Calculated properties

crystal & space group & functional & result \\
\hline
Pd4La2P3 & I-4m2, No. 119 & PBEsol & volume of the conventional unit cell (Z = 2) 329.6 Å³ \\
RuNiTe4 & P-1, No. 2 & r2SCAN & conventional cell volume 297.5 Å³; number of atoms in the cell 12 \\